Formula  Symmetry  Theory  Volume of the unit cell [Å³]  Number of formula units Z  Volume per atom [Å³]
Ca2NiIn8  P4/mmm  DFT-r2SCAN  258.8  1  23.53